Simulation summary

Formula	Symmetry	System	Method	Result
orthorhombic Be2ZnTe3	Imm2, #44	temperature: 300, mass of: Be, mass: 36.0	Boltzmann equation in r2SCAN, with Be's mass set to 36	coherence fraction κC/(κP + κC) at room temperature from r2SCAN BTE calculations with one element's mass modified 0.37 %; 4-phonon to total scattering rate ratio τ_4ph⁻¹/τ_tot⁻¹ for heat-carrying modes with one element's mass rescaled (phonon BTE, r2SCAN, 300 K) 9.8 %; Λ50 at room temperature (phonon BTE, r2SCAN, mass of one element changed) 168.5 nm; a-axis lattice thermal conductivity κ_lat at room temperature with mass substitution on one element (r2SCAN, phonon BTE) 21.53 W/m-K; κL along b at room temperature (r2SCAN, phonon BTE, modified mass for one element) 18.18 W/m-K; κph ∥ c (300 K, phonon BTE, DFT-r2SCAN, modified mass for one element) 19.11 W/m-K
BaLaAgTe2S	Cmcm	-	r2SCAN+rVV10	DOS effective mass md* of the conduction band 0.58 m_e; Nc at room temperature 1.1e+19 cm⁻³; energy of the next conduction band above the lowest one 0.38 eV; hole effective mass mp* 0.84 m_e; mdh* 1.5 m_e; effective density of states at the valence band edge at room temperature 4.4e+19 cm⁻³